Calculated properties

Q: What does DFT-r2SCAN give for BaHfCl6 (#148)?
A: The total spin moment is 0.00 μB per formula unit.

Q: What does DFT-HSE06 give for Sr2Bi3FeO12 (#162)?
A: The total spin moment is 0.00 μB per formula unit.

Q: What does DFT-PBEsol give for Nd2NiIn (#63) (remark: 4f moments left out)?
A: The total spin moment is 0.00 μB per formula unit.

Q: What does DFT-r2SCAN give for Eu3Dy2Si3 (#127) (remark: 4f moments left out; the magnetic order is undecided)?
A: The total spin moment is 21.96 μB per formula unit.

Q: What does DFT-HSE06 give for Zn2AlPN4 (#31)?
A: The total spin moment is 0.00 μB per formula unit.

Q: What does DFT-r2SCAN give for Sr2MgNi16 (#160)?
A: The total spin moment is 8.64 μB per formula unit.

Task: estimate the DFT-r2SCAN result for Th3In5 (#63).
Answer: total spin moment 0.00 μB per formula unit

Q: What does DFT-r2SCAN give for Fe2Pt3Co (#123) (remark: another spin order may be lower)?
A: The total spin moment is 9.56 μB per formula unit.

Task: estimate the revPBE result for TiYO3 (#156) (remark: another spin order may be lower).
Answer: total spin moment 1.0 μB per formula unit

Q: What does DFT-r2SCAN give for CsNb2Ir17 (#164)?
A: The total spin moment is 0.00 μB per formula unit.

Q: What does DFT-r2SCAN give for CeAm2N3 (#71)?
A: The total spin moment is 12.98 μB per formula unit.

Task: estimate the DFT-r2SCAN result for Zr6C2N (#164).
Answer: total spin moment 0.00 μB per formula unit

Q: What does DFT-r2SCAN give for InSn2TaO8 (#15)?
A: The total spin moment is 0.00 μB per formula unit.

Task: estimate the DFT-r2SCAN result for Cu2Mn2PAs (#99).
Answer: total spin moment 0.01 μB per formula unit

Q: What does r²SCAN+rVV10 give for Y5NiBi2 (#62)?
A: The total spin moment is 1.19 μB per formula unit.

Q: What does DFT-r2SCAN give for NiW2O6 (#136)?
A: The total spin moment is 0.00 μB per formula unit.

Task: estimate the r²SCAN+rVV10 result for KNaAuSb (#59).
Answer: total spin moment 0.00 μB per formula unit

Q: What does DFT-r2SCAN give for CaEuAuN (#63)?
A: The total spin moment is 6.9 μB per formula unit.

Q: What does DFT-r2SCAN give for Mo2CoNiPt3 (#44) (remark: the magnetic order is undecided)?
A: The total spin moment is 3.1 μB per formula unit.

Q: What does DFT-r2SCAN give for Ti7Co6 (#166)?
A: The total spin moment is 0.00 μB per formula unit.

Q: What does DFT-r2SCAN give for LuAcIr (#139)?
A: The total spin moment is 0.00 μB per formula unit.

Q: What does DFT-r2SCAN give for Ti3Pd2Zn3 (#71)?
A: The total spin moment is 0.00 μB per formula unit.

Task: estimate the DFT-HSE06 result for Y2BeO4 (#62).
Answer: total spin moment 0.00 μB per formula unit

Task: estimate the DFT-PBE result for type-d potassium copper fluoride.
Answer: total spin moment 0.00 μB per formula unit

Q: What does DFT-r2SCAN give for Cs4CuSb3 (#4)?
A: The total spin moment is 0.00 μB per formula unit.

Task: estimate the r²SCAN+rVV10 result for Hg3Cd4Se4S3 (#119).
Answer: total spin moment 0.00 μB per formula unit

Q: What does DFT-r2SCAN give for Sr2HfGeO6 (#87)?
A: The total spin moment is 0.00 μB per formula unit.

Q: What does DFT-r2SCAN give for Ca3PdN (#221)?
A: The total spin moment is 0.00 μB per formula unit.

Q: What does DFT-r2SCAN give for η-carbide Mo4Co2C?
A: The total spin moment is 1.86 μB per formula unit.

Task: estimate the DFT-r2SCAN result for Cs4Pa3O10 (#139).
Answer: total spin moment 0.00 μB per formula unit

Task: estimate the r²SCAN+rVV10 result for Ag2HgSiSeS3 (Pc).
Answer: total spin moment 0.00 μB per formula unit

Q: What does DFT-r2SCAN give for AuGa (#221)?
A: The total spin moment is 0.00 μB per formula unit.